* BiMg<sub>2</sub>FeO<sub>6</sub> (R3, No. 146): r²SCAN+U cell volume (hexagonal axes, 30 atoms) 336.6 Å³
* AgCo2 (P-3m1): PET-OMat-S (machine-learned potential) volume of the unit cell (Z = 1) 39.85 Å³, volume per atom 13.28 Å³
* NaBaZnSb (F-43m, No. 216): LDA cell volume 461.1 Å³, number of formula units Z 4, volume per atom 28.82 Å³
* PbGeO<sub>3</sub> (R-3, No. 148): r²SCAN unit cell volume (hexagonal axes) 483.0 Å³, number of atoms in the cell 30
* Ag<sub>2</sub>Si<sub>2</sub>O<sub>5</sub> (P2, No. 3): GGA-PBE cell volume V (18 atoms) 271.1 Å³
* CdScPS (R3m): OFR2 volume of the unit cell (hexagonal axes) 302.1 Å³, number of atoms in the cell 12
* rock-salt SrSe (Fm-3m, No. 225): GGA-PBE unit-cell volume 250.7 Å³, number of formula units Z 4
* Zr5In2C3 (R-3m): r²SCAN unit-cell volume (hexagonal axes, Z = 3) 520.2 Å³
* Sr2TiPtO6 (I4/m): SevenNet-0+D3(BJ) (machine-learned potential) unit cell volume (20 atoms) 243.6 Å³, volume per atom 12.18 Å³
* hcp Cd: WC volume of the conventional unit cell (2 atoms) 41.03 Å³
* Zn2PBr (I-42d): AM05 unit cell volume 376.8 Å³, number of formula units Z 4
* FeOsO<sub>4</sub> (P2/c, No. 13): r²SCAN+U volume of the conventional unit cell 126.2 Å³, number of formula units Z 2
* TaNbSi<sub>2</sub>As<sub>2</sub> (P4mm, No. 99): r²SCAN unit cell volume 96.84 Å³, number of formula units Z 1, volume per atom 16.14 Å³
* Ti4CSe (F222): PET-MAD-S 1.6 (machine-learned potential) volume of the conventional unit cell (Z = 4) 391.4 Å³
* Cu2CrOsO6 (R3): r²SCAN volume of the conventional unit cell (hexagonal axes) 301.2 Å³, number of atoms in the cell 30, volume per atom 10.04 Å³
* V<sub>4</sub>N (Pm-3m, No. 221): GGA-PBEsol unit-cell volume (5 atoms) 58.73 Å³
* ZnSiO3 (C2/m): rigid-ion Morse (force field) (remark: doubtful: it relaxed to a cell whose proportions differ from the given one's by over 8%) cell volume 215.8 Å³, number of formula units Z 4
* Ta4Ru3 (P6/mmm): TPSS cell volume (7 atoms) 114.0 Å³
* Y<sub>4</sub>HgTe<sub>3</sub> (R-3m, No. 166): r²SCAN+rVV10 cell volume (hexagonal axes) 688.6 Å³, number of formula units Z 3, volume per atom 28.69 Å³
* Sc<sub>3</sub>VO<sub>6</sub> (R-3, No. 148): r²SCAN+U unit cell volume (hexagonal axes, Z = 6) 690.0 Å³
* Ba<sub>4</sub>SSe<sub>3</sub> (Cmmm, No. 65): PET-OMat-S (machine-learned potential) unit-cell volume 583.0 Å³, number of formula units Z 2
* CoNi<sub>4</sub>Al<sub>5</sub> (P3m1, No. 156): SevenNet-0 (machine-learned potential) unit cell volume 131.1 Å³, number of atoms in the cell 10
* bcc Nb: vdW-DF3-opt2 unit cell volume 35.54 Å³, number of atoms in the cell 2, volume per atom 17.77 Å³
* C26H22N6S8 (P-1): r²SCAN+rVV10 unit cell volume (62 atoms) 720.4 Å³